Simulation summary

PBEsol+Gutzwiller run on C₄MoTi₄ [I4/m], bands: pbesol finished: m*/m_band (Gutzwiller approximation) = 1.05, Sommerfeld constant per mole of formula units from the Gutzwiller method = 9.4 mJ/(mol K²), Gutzwiller rms local moment √⟨m_z²⟩ at the most magnetic site = 1.70 μ_B